DFT results

DFT (r2SCAN) run on YMnRu (Imma, No. 74) finished: energy above hull = 0.0 meV/atom, cohesive energy = 4.84 eV/atom, states at Fermi level = 0.71 per eV per atom, unenhanced Sommerfeld coefficient = 4.98 mJ/(mol K²), density = 7.50 g/cm³
PBEsol+DMFT run on BaMgNi5P2 (P4/mmm), +0.5% uniaxial strain along [110] finished: electronic heat capacity coefficient γ = 19.125 mJ/(mol K²)
PBEsol+DMFT run on Nb2Cu3Al (P63/mmc), (10-10) surface, 4.3 Å film finished: electronic heat capacity coefficient γ = 7.734 mJ/(mol K²)
DFT (r2SCAN) run on Sr2Pd2In (Immm, No. 71) finished: energy above hull = 26 meV/atom, cohesive energy = 3.52 eV/atom, states at Fermi level = 0.46 per eV per atom, unenhanced Sommerfeld coefficient = 5.40 mJ/(mol K²), density = 6.47 g/cm³
DFT (r2SCAN) run on Pt2CuSn (Pmmn, No. 59) finished: energy above hull = 55 meV/atom, cohesive energy = 4.98 eV/atom, states at Fermi level = 0.29 per eV per atom, unenhanced Sommerfeld coefficient = 2.72 mJ/(mol K²), density = 15.25 g/cm³, formation energy with spin-orbit coupling = -0.310 eV/atom
PBEsol+DMFT run on (010) CoFe2Se4 surface (C2/m, No. 12), 8.7 Å film finished: electronic heat capacity coefficient γ = 66.500 mJ/(mol K²)
DFT (r2SCAN) run on Mg3NbPd12 (P4/mmm) finished: energy above hull = 18 meV/atom, cohesive energy = 4.28 eV/atom, states at Fermi level = 0.85 per eV per atom, unenhanced Sommerfeld coefficient = 32.0 mJ/(mol K²), density = 9.84 g/cm³
r2SCAN+rVV10 run on Ba3SnN (P6_3/mmc, No. 194) finished: energy above hull = 13 meV/atom, cohesive energy = 3.77 eV/atom, states at Fermi level = 0.65 per eV per atom, unenhanced Sommerfeld coefficient = 7.65 mJ/(mol K²), density = 5.37 g/cm³, formation energy with spin-orbit coupling = -0.785 eV/atom
PBEsol+DMFT run on Ta4Cr (R-3m, No. 166) finished: electronic heat capacity coefficient γ = 16.540 mJ/(mol K²)
PBEsol+DMFT run on MoReSe4 (Pmmn, No. 59) finished: electronic heat capacity coefficient γ = 7.170 mJ/(mol K²)
DFT (r2SCAN) run on V6CoAu (Pm-3, No. 200) finished: energy above hull = 50 meV/atom, cohesive energy = 4.61 eV/atom, states at Fermi level = 1.12 per eV per atom, unenhanced Sommerfeld coefficient = 21.20 mJ/(mol K²), density = 8.71 g/cm³, formation energy with spin-orbit coupling = -0.112 eV/atom
PBEsol+DMFT run on Ir12Co2Ni (I4/m), +0.8% biaxial strain in the (001) plane finished: electronic heat capacity coefficient γ = 61.32 mJ/(mol K²)